Task: estimate the PBEsol+DMFT result for Tl2MnSnTe4 [I-42m] (+2% biaxial strain in the (001) plane, other dimensions held).
Answer: largest paramagnetic-state d-shell local moment at long times 4.805 μ_B and maximum equal-time d-shell moment 4.826 μ_B

Q: What does PBEsol+DMFT give for CoSbTe [Pmn2₁]?
A: The largest paramagnetic-state d-shell local moment at long times is 0.105 μ_B, the maximum equal-time d-shell moment is 1.332 μ_B and the mass enhancement factor is 1.250.